Computed values

Calculations on rhombohedral UScC2 in #166 with PBEsol yield a volume of the unit cell (hexagonal axes) of 166.4 Å³ and a number of atoms in the cell of 12.
Calculations on rhombohedral Al6BP7 in #160 with r²SCAN yield a volume of the unit cell (hexagonal axes) of 813.2 Å³ and a number of atoms in the cell of 42.
With r²SCAN, we obtain for trigonal SrGeCO in #156 a unit-cell volume (Z = 1) of 76.56 Å³.
Calculations on tetragonal TiAlC2 in #123 with PET-OMAD-S (machine-learned potential) yield a unit-cell volume of 39.31 Å³ and a number of atoms in the cell of 4.
With r²SCAN, we obtain for monoclinic Ce2RhIr in #11 a volume of the conventional unit cell (Z = 2) of 173.6 Å³ and a volume per atom of 21.70 Å³.
Calculations on Na3Cd5 in I-4m2 with r2SCAN+rVV10 yield a unit cell volume of 357.3 Å³ and a number of formula units Z of 2.
Calculations on triclinic PbGa8Ti7O28 in #1 with HSE06 yield a unit cell volume of 532.0 Å³ and a number of atoms in the cell of 44.
With vdW-DF-cx, we obtain for triclinic SbTeSe2 in #1 a volume of the unit cell of 236.3 Å³ and a number of atoms in the cell of 8.
With PBEsol, we obtain for Fe4Ni in Fmmm a volume of the conventional unit cell (Z = 4) of 216.7 Å³ and a volume per atom of 10.83 Å³.
Calculations on cubic ordered In0.75Ga0.25P in #215 with LDA yield a cell volume V (8 atoms) of 186.5 Å³.
Calculations on monoclinic FeTe2O5Br in #14 with r2SCAN0 yield a conventional cell volume (Z = 8) of 1214 Å³.
With r2SCAN+rVV10, we obtain for triclinic AuSnBO4 in #1 a cell volume V of 844.9 Å³ and a number of formula units Z of 10.
With HSE06, we obtain for cubic HgGa2O4 in #227 a cell volume (56 atoms) of 654.6 Å³.
Calculations on hexagonal BaMgAg in #187 with HSE06 yield a cell volume of 102.0 Å³ and a number of atoms in the cell of 3.
With r²SCAN, we obtain for rutile MgF2 a unit-cell volume (Z = 2) of 65.07 Å³.
With LDA, we obtain for tetragonal Ag3Al in #139 a unit-cell volume of 125.3 Å³ and a number of atoms in the cell of 8.
With r2SCAN+U+rVV10, we obtain for cubic Cs2SrVI6 in #225 a volume of the conventional unit cell of 1749 Å³, a number of atoms in the cell of 40 and a volume per atom of 43.72 Å³.
With PET-MAD-S 1.6 (machine-learned potential), we obtain for trigonal Sn3CGe2 in #156 a unit cell volume of 146.1 Å³, a number of formula units Z of 1 and a volume per atom of 24.34 Å³.
With r²SCAN, we obtain for monoclinic Co2Pt2PdMn2Ni in #12 a conventional cell volume (16 atoms) of 217.1 Å³.
With AM05, we obtain for rhombohedral Cu3VSeS3 in #160 a conventional cell volume (hexagonal axes) of 470.5 Å³, a number of atoms in the cell of 24 and a volume per atom of 19.61 Å³.
With MACE-MPA-0 (machine-learned potential), we obtain for ZrAg2Au in I4/mmm a unit cell volume of 147.9 Å³, a number of formula units Z of 2 and a volume per atom of 18.49 Å³.
With PET-MAD-S 1.6 (machine-learned potential), we obtain for hexagonal Pb4CdTe5 in #187 a unit cell volume of 829.8 Å³ and a number of atoms in the cell of 20.
With r2SCAN+rVV10, we obtain for Pd2Au3In3 in P-62m a unit cell volume (Z = 1) of 144.9 Å³.
With r²SCAN, we obtain for orthorhombic CaCdCu4O6 in #25 a cell volume V of 144.3 Å³, a number of atoms in the cell of 12 and a volume per atom of 12.02 Å³.
With HISS, we obtain for tetragonal CaGeN in #129 a unit cell volume (Z = 2) of 93.92 Å³.
With r²SCAN, we obtain for orthorhombic Na2BaUOS4 in #71 a volume of the unit cell of 430.6 Å³ and a number of atoms in the cell of 18.
With SevenNet-l3i5 (machine-learned potential), we obtain for tetragonal Sr2IrO4 in #139 a conventional cell volume of 199.7 Å³, a number of atoms in the cell of 14 and a volume per atom of 14.26 Å³.
With r²SCAN, we obtain for trigonal CdZn3O4 in #156 a cell volume V of 102.7 Å³, a number of formula units Z of 1 and a volume per atom of 12.84 Å³.
Calculations on CsRh4P3 in P4/mmm with r²SCAN yield a cell volume V (Z = 1) of 153.0 Å³ and a volume per atom of 19.13 Å³.
With r²SCAN, we obtain for Zr2CoGa3 in P63/mmc a unit cell volume of 193.9 Å³, a number of atoms in the cell of 12 and a volume per atom of 16.16 Å³.
With HSE06+D3, we obtain for C2H8CdI2N4Se2 in P21/c a conventional cell volume (76 atoms) of 1278 Å³ and a volume per atom of 16.81 Å³.
With PBEsol, we obtain for trigonal Ba2CaSrTaNbO9 in #156 a volume of the conventional unit cell of 227.5 Å³ and a number of formula units Z of 1.